Computed values

| Crystal | Space group | Functional | Result |
|---|---|---|---|
| Ir1 Rb1 S2 | P-3m1, #164 | DFT (LDA) | lowest optical phonon frequency at Γ (imaginary shown as negative) 75.10 cm-1 |
| ilmenite-type ZnGeO3 | R-3 | a fit to the RPA's screening (on r²SCAN's bands) | screening parameter μ 1.49 Å⁻¹ |